Ba3CaPd in Cm, gap: HSE06 / Meep, on r²SCAN / mask's difference in best focus between two pitches 18.9 nm / contrast of the mask's dense lines 96.3 %